Computed values

PET-OMat-S (machine-learned potential) predicts that trigonal NiIr2 (space group P-3m1, trigonal) has a conventional cell volume (Z = 1) of 40.37 Å³.

SevenNet-0 (machine-learned potential) gives orthorhombic Ir2W (space group Cmcm, orthorhombic) a conventional cell volume (Z = 4) of 178.5 Å³.

PET-OMat-S (machine-learned potential) predicts that tetragonal GeBiSbTe4 (space group I-4m2, tetragonal) has a conventional cell volume (Z = 2) of 468.5 Å³.

r²SCAN gives HfZrGe2O8 (space group C2/m) a conventional cell volume of 272.2 Å³, a number of formula units Z of 2 and a volume per atom of 11.34 Å³.

GGA-PBE gives HfZrTi2O8 (space group Pm) a conventional cell volume of 143.9 Å³, a number of atoms in the cell of 12 and a volume per atom of 11.99 Å³.

r²SCAN gives monoclinic Ag7ZnP8O28 (space group C2, monoclinic) a conventional cell volume (88 atoms) of 1087 Å³.

SevenNet-0 (machine-learned potential) gives rhombohedral Y4Si2SeS (space group R3m, rhombohedral) a conventional cell volume (hexagonal axes) of 1160 Å³, a number of formula units Z of 6 and a volume per atom of 24.16 Å³.

r²SCAN+rVV10 predicts that monoclinic Y5FrTe8 (space group C2/m, monoclinic) has a conventional cell volume of 1028 Å³ and a number of formula units Z of 2.

r²SCAN predicts that tetragonal Mn3VNb2 (space group P4/mmm, tetragonal) has a conventional cell volume (6 atoms) of 80.22 Å³.

GGA-PBEsol gives HfTiLi (space group P4/nmm) a conventional cell volume of 113.5 Å³, a number of formula units Z of 2 and a volume per atom of 18.91 Å³.

GGA-PBE predicts that rhombohedral Fe6YSm (space group R3m, rhombohedral) has a conventional cell volume (hexagonal axes) of 1117 Å³ and a number of formula units Z of 9.

r²SCAN+rVV10 predicts that chalcopyrite cadmium germanium arsenide has a conventional cell volume of 398.7 Å³ and a number of formula units Z of 4.